With WC, we obtain for NiAgAu2In2 (space group P3m1, trigonal) a cell volume V (Z = 1) of 105.0 Å³ and a volume per atom of 17.50 Å³.
With WC, we obtain for ordered PbTe0.5S0.5 (space group R-3m, rhombohedral) a cell volume V (hexagonal axes, 12 atoms) of 350.3 Å³.
With SevenNet-l3i5 (machine-learned potential), we obtain for PbZnS2 (space group R-3m, rhombohedral) a cell volume V (hexagonal axes, Z = 3) of 256.7 Å³.
Calculations on Fe2Pt3Co3 (space group P4mm, tetragonal) with MACE-MPA-0 (machine-learned potential) yield a cell volume V (8 atoms) of 106.1 Å³ and a volume per atom of 13.26 Å³.
Calculations on WNi2 (space group I4/mmm, tetragonal) with r²SCAN+rVV10 yield a cell volume V of 72.40 Å³ and a number of formula units Z of 2.
With vdW-DF3-opt2, we obtain for VZnGa2 (space group I-4m2, tetragonal) a cell volume V (8 atoms) of 114.2 Å³.
Calculations on Hf6NiGe2 (space group P-62m, hexagonal) with DFT (PBEsol) yield a cell volume V (9 atoms) of 166.5 Å³.
Calculations on LiZr2Pb (space group F-43m, cubic) with DFT (r2SCAN) yield a cell volume V of 362.1 Å³ and a number of atoms in the cell of 16.
With DFT (r2SCAN), we obtain for HfSi2O6 (space group C2/c, monoclinic) a cell volume V (36 atoms) of 456.1 Å³.
With PET-OMat-S (machine-learned potential), we obtain for Ba2MnTaO6 (space group P4/mmm, tetragonal) a cell volume V (Z = 1) of 140.6 Å³ and a volume per atom of 14.06 Å³.
Calculations on InAl2BSb4 (space group P3m1) with PET-MAD-S 1.6 (machine-learned potential) yield a cell volume V of 223.0 Å³ and a number of atoms in the cell of 8.
With MACE-MPA-0 (machine-learned potential), we obtain for Ta2Zr2Ru (space group I4/mmm) a cell volume V (Z = 2) of 191.6 Å³.
Calculations on ZrSi3C4 (space group R3m, rhombohedral) with GFN1-xTB (tight binding) yield a cell volume V (hexagonal axes, 24 atoms) of 319.9 Å³.
With EAM (force field), we obtain for L12 AuCu3 a cell volume V (4 atoms) of 52.74 Å³.
With DFT (r2SCAN), we obtain for ordered MgS0.8Se0.2 (space group C2/m, monoclinic) a cell volume V of 363.6 Å³, a number of atoms in the cell of 20 and a volume per atom of 18.18 Å³.
With DFT (PBEsol), we obtain for Rb4MgP2 (space group R-3m) a cell volume V (hexagonal axes, 21 atoms) of 833.8 Å³.
Calculations on CoCrTe4 (space group P21/c, monoclinic) with PET-OMat-S (machine-learned potential) yield a cell volume V (12 atoms) of 266.9 Å³.
With DFT (PBEsol), we obtain for VNbP2 (space group P-3m1) a cell volume V (4 atoms) of 57.04 Å³.
Calculations on GeGaBiSe (space group P3m1, trigonal) with r²SCAN+D3(BJ) yield a cell volume V (4 atoms) of 112.2 Å³.
With DFT (r2SCAN), we obtain for Ni3GaB (space group Pm-3m, cubic) a cell volume V (5 atoms) of 54.00 Å³ and a volume per atom of 10.80 Å³.
Calculations on Sc2InAlN4 (space group P3m1) with PET-OMat-S (machine-learned potential) yield a cell volume V of 111.4 Å³ and a number of atoms in the cell of 8.
Calculations on RbCdInI6 (space group P312) with hybrid DFT (HSE06) yield a cell volume V (Z = 1) of 421.3 Å³ and a volume per atom of 46.81 Å³.
With DFT-LDA, we obtain for BaPd5 (space group P6/mmm) a cell volume V of 109.5 Å³ and a number of formula units Z of 1.
Calculations on Ti2VSn (space group P42/mmc, tetragonal) with PET-OMat-S (machine-learned potential) yield a cell volume V (8 atoms) of 136.7 Å³.
Calculations on Cs2LiScCl6 (space group P-3m1, trigonal) with DFT (r2SCAN) yield a cell volume V of 286.2 Å³ and a number of formula units Z of 1.
With r²SCAN+rVV10, we obtain for ScRu2Si2 (space group I4/mmm, tetragonal) a cell volume V of 155.7 Å³, a number of atoms in the cell of 10 and a volume per atom of 15.57 Å³.
Calculations on HfAgCu4 (space group F-43m, cubic) with DFT-LDA yield a cell volume V of 311.8 Å³ and a number of atoms in the cell of 24.
Calculations on CsLi2Bi (space group Pmmn, orthorhombic) with SevenNet-0 (machine-learned potential) yield a cell volume V of 267.8 Å³ and a number of atoms in the cell of 8.
Calculations on C15 TaV2 (space group Fd-3m, cubic) with DFT (PBEsol) yield a cell volume V (24 atoms) of 350.5 Å³ and a volume per atom of 14.60 Å³.
With DFT (r2SCAN), we obtain for CaZr2H7 (space group I41md) a cell volume V (Z = 4) of 395.2 Å³.
Calculations on Ga6PAs5 (space group P-4m2, tetragonal) with GFN1-xTB (tight binding) yield a cell volume V (Z = 1) of 285.2 Å³.
With DFT (PBE), we obtain for rock-salt barium selenide a cell volume V of 295.1 Å³ and a number of formula units Z of 4.